a CuAu-type MgIn(100) slab (terminated by half a plane of Mg, with In beneath) was studied in r2SCAN, where its tensile surface stress averaged over directions equals 0.6 N/m.
Within r2SCAN, a NiCoAsO6(0001) slab (P-31c) (terminated by half a plane of Ni, with 3 O beneath) is found to have a tensile surface stress averaged over directions of -1.5 N/m.
a SrFe(AsO4)2(100) slab (C2/m) (O-terminated, with O and As beneath) was studied in r2SCAN+U, where its tensile surface stress averaged over directions equals 0.7 N/m.
a BaV4O9(10-1) slab (P2/c) (O-terminated, with O beneath) was studied in r2SCAN+U, where its tensile surface stress averaged over directions equals 0.8 N/m.